Computed values

HSE predicts that a (10-11) slab of As2 S6 Sn1 Tl2 [P-3] (outermost layer S, subsurface Tl, from the bulk band edges) has a surface EA of 4.50 eV.
Experimentally, LaGaO3 (perovskite, Pnma) has a density of 7.208 g/cm³ (from unit-cell volume). r²SCAN predicts that lanthanum gallate [Pm-3m] has an E_hull of 40 meV per atom, an energy of cohesion of 5.98 eV per atom and a density ρ of 7.31 g/cm³.